Within HSE06 hybrid DFT, Rb13Fe4O17 (P1, no. 1) is found to have a total magnetic moment of 5.00 μB per formula unit.